r²SCAN predicts that orthorhombic Ni3Al2B2 (Cmmm) has an energy above the convex hull of 82 meV atom⁻¹, a cohesive energy of the solid of 5.17 eV per atom, an electronic density of states at the Fermi level N(E_F) of 0.26 per eV per atom, a band value of the electronic specific heat coefficient of 4.34 mJ/(mol K²) and a crystal density of 6.04 g/cm^3. PET-OMAD-S (machine-learned potential) predicts that cubic Sc2RuCo (Fm-3m) has a softest optical mode frequency at q = 0 (negative if unstable) of 181.5 1/cm, a mean linear thermal expansivity at 300 K of 9.552 10⁻⁶/K, a Grüneisen parameter at 300 K of 1.506, a constant-pressure heat capacity at 300 K of 93.88 J/(mol K) and a S(298.15 K) of 117.52 J/(mol K).